DFT results

DFT (PBEsol) gives a neutral tellurium vacancy defect in Pt2Te3 (R-3c) (supercell size: 30 atoms, chemical potential limit: Te-rich) a ΔEf of 1.93 eV.
r2SCAN+U gives BaMn6O12 (C2/m) a n(Ba 5p) per atom summed over filled states of 5.9, a barium 5p band centre (filled states only, valence band top at zero) of -12.20 eV, a n(Mn 3d) per atom summed over filled states of 4.8, a manganese 3d band centre (filled states only, valence band top at zero) of -4.67 eV, a n(O 2p) per atom summed over filled states of 5.0 and an oxygen 2p band centre (filled states only, valence band top at zero) of -4.05 eV.
r2SCAN+U predicts that Sr2FeRuO6 (Fm-3m) has an average Bader volume per Sr atom of 15.7 Å3, an average Bader volume per Fe atom of 7.1 Å3, an average Bader volume per Ru atom of 9.4 Å3 and an average Bader volume per O atom of 12.2 Å3.
r2SCAN+rVV10 with HSE06 band edges gives interstitial Nb in sulvanite Cu3NbTe4 (P-43m) a no-phonon line energy for hole trapping by the defect in charge state 0 of 1.03 eV, a dFC (hole capture, initial charge state 0) of 0.04 eV, a PL band maximum ħω_max for radiative capture of a VBM hole in charge state 0 of 0.99 eV and a full width at half maximum of the emission band at 300 K for hole capture at charge 0 of 0.11 eV.
DFT (r2SCAN) gives NbPdSi (Pnma) an incompressibility of 209 GPa.
DFT (r2SCAN) predicts that ScMoN2 (R-3m) has a magnetic moment of 0.00 μB per atom.
hybrid DFT (HSE06) predicts that NiRhAl2 (P3m1) has an atomic volume of 13.6 Å³/atom.
r2SCAN+rVV10 shifted to the HSE06 gap predicts that Cs2KPuBr6 (Fm-3m) has a static refractive index n(0) of 1.63, an ion-clamped dielectric constant of 2.65, a n at 589 nm of 1.65, an Abbe coefficient of 46, a direct optical absorption onset E_onset at 1 μm⁻¹ of 3.89 eV and a calculated excess of the optical onset over the energy gap of 0.35 eV.
DFT (r2SCAN) gives Li4RuH6 (R-3c) a maximum phonon frequency of 1846 1/cm, a DOS-weighted average phonon frequency ωav of 697 1/cm, a Debye temp. (from avg. phonon frequency) of 1336 K, a largest phonon band gap of 588 1/cm, a vibrational zero-point energy of 129.5 meV per atom and a cv at 298 K of 1.09 J/(g K).
r2SCAN+rVV10 predicts that ZrSeS (P3m1) has an E_above_hull of 0.0 meV per atom, a cohesive energy of 5.60 eV per atom and a ρ of 4.62 g/cc.
r2SCAN+SOC predicts that electrons in Sr3Si2As4 (C2/c) has a thermoelectric power at 600 K and a carrier density of 1e+18 cm⁻³ of -556 μV K⁻¹, a thermoelectric power at 600 K and a carrier density of 1e+19 cm⁻³ of -361 μV K⁻¹, a thermoelectric power at 600 K and a carrier density of 1e+20 cm⁻³ of -188 μV K⁻¹ and a thermoelectric power at 600 K and a carrier density of 1e+21 cm⁻³ of -63 μV K⁻¹.
DFT (r2SCAN) predicts that KPtGe2 (Cmcm) has a L* of 73, an a* coordinate in CIELAB color space of -4, a b* of 9 and a CIELAB chroma C* of 10.
r2SCAN+rVV10 gives F-43m AlSb(110) on P-4m2 CdZnTe2(100) [zincblende (110)], fit 3 a separation work of 0.55 J m⁻², a minimum film–substrate interatomic distance of 2.43 Å and an interface dipole barrier of 0.02 eV.
DFT (r2SCAN) predicts that Cu4Au5Ge (P4/mmm) has an imaginary part of the interband dielectric function at 3 eV of 8.6 and an imaginary part of the interband dielectric function at 5 eV of 5.2.
hybrid DFT (HSE06) gives RbNiVS3 (P21/m) a calculated Eg of 0.96 eV.
DFT (r2SCAN) predicts that FeSi (P21/c) (remark: metallic, and in good metals electrons carry most of the heat) has a B/G ratio of 1.61, a longitudinal acoustic velocity of 7.42 km/s, a transverse acoustic velocity of 4.33 km/s, a mean sound velocity vm of 4.80 km/s, a ΘD of 643 K and a κph,min of 1.8 W m⁻¹ K⁻¹. Experimentally, FeSi (ε, P213) has a Debye temperature of 494 K (powder, 300 to 850 K, from temperature dependence of Mössbauer absorption area, Mössbauer f-factor).
r2SCAN+rVV10 predicts that a neutral arsenic vacancy defect in La4As3 (I-43d) (at the As-rich extreme) has a defect formation energy without geometry optimisation of 4.55 eV.
r2SCAN with independent particles and HSE06's gap predicts that BiInO3 (Pna21) (gap: HSE06, wavelength: 589, thickness: 500) has a variation of the optical absorption onset with polarisation of 0.03 eV, an abs. coeff. (589 nm) of 0.00 per μm, a photovoltaic efficiency limit for an absorber thickness of 500 nm of 0.0 %, an ion-clamped dielectric constant within the independent-particle approximation (IPA) of 5.09 and an Abbe coefficient of 20.8.
r2SCAN+rVV10 predicts that inverse perovskite Sr3SbN has an average self-force constant of Sr of 76 N/m, an average self-force constant of Sb of 55 N/m and an average self-force constant of N of 98 N/m.
r2SCAN+rVV10 predicts that a neutral Ni interstitial in MnNi5P (P4/mmm) (28-atom cell, from the pure elements) (remark: doubtful) has a ΔEf of 0.98 eV.
r2SCAN+rVV10 gives C6H3O4N2Cl (P21/c) a heat of formation of -0.09 eV per atom.
r2SCAN+U gives LaUTiO6 (P-31c) an E_above_hull of 59 meV per atom and a ρ of 6.55 g/cc.
DFT (r2SCAN) predicts that Mg2AgZn3 (R-3m) has an unscreened free-electron (Drude) plasma energy of 6.45 eV, a lowest principal unscreened plasma frequency of 6.34 eV, a ħω of the lowest plasmon of 11.30 eV, a quasi-static Q_LSPR (−ε1/ε2) at 633 nm of 0.72, a solar absorptivity of the opaque material of 25 % and a light transmittance τv of a 10 nm layer of 14 %.
r2SCAN+rVV10 with HSE06 band edges predicts that the tetragonal CdZnTe2(001) [zincblende (100)]/trigonal Mg3Nb6O11(01-12) heterojunction has a VBM of CdZnTe2 relative to Mg3Nb6O11 of -0.39 eV and a CBM of CdZnTe2 relative to Mg3Nb6O11 of -0.04 eV.